Calculated properties

crystal  symmetry  theory  remark  result
LiTiPtAl  F-43m, cubic  r2SCAN+rVV10  -  bulk modulus B0 150 GPa
Cu2ZnSiSeS3  Cm, monoclinic  HSE06  -  total magnetic moment per atom 0.00 μ_B/atom
La3Rh3Ga2  Cmcm, orthorhombic  r2SCAN  -  bulk resistivity times mean free path along the axis where the product is largest 58.8 ×10⁻¹⁶ Ω m²
Na2Sr2MoO6  C2/m, monoclinic  HSE06  -  calculated minimum vertical gap between the valence and conduction bands 4.02 eV; calculated electronic band gap Eg with SOC included 4.02 eV
BeZnCd8S4Te6  Pm, monoclinic  PBEsol  -  formation energy per atom -0.44 eV/atom
Ge2As2Te5  P-3m1  r2SCAN + SOC  The undoped crystal's own electrons and holes change the coefficient by 10 μV/K or more up to 10¹⁸ per cm³ at 300 K, up to 10¹⁹ at 600 K and up to 10²⁰ at 900 K, and the second set's often at heavier doping and lower temperature too. Those values hang on the gap, and on giving electrons and holes the same relaxation time. r2SCAN usually makes a gap too narrow. HSE06 gives these bands a gap of 0.37 eV  Seebeck coefficient Sa of the undoped material at 300 K -32 μV/K; Seebeck coefficient Sa of the undoped material at 600 K -14 μV/K; Seebeck coefficient Sa of the undoped material at 900 K -29 μV/K; intrinsic c-axis thermopower at 300 K 362 μV/K; intrinsic c-axis thermopower at 600 K 207 μV/K; intrinsic c-axis thermopower at 900 K 97 μV/K
Li3Zr4F19  P-1, triclinic  r2SCAN  -  B/G 1.46; P-wave velocity VP 4.47 km/s; shear sound velocity 2.67 km/s; average elastic wave velocity vm 2.96 km/s; Debye temperature 372 K; minimum lattice thermal conductivity 0.98 W m-1 K-1
Mn3Cr3Nb2O16  P1, triclinic  r2SCAN+U  -  elastic constant C11 261 GPa; elastic constant C12 81.7 GPa; elastic constant C13 81.7 GPa; elastic constant C22 251 GPa; elastic constant C23 79.5 GPa; elastic constant C33 197 GPa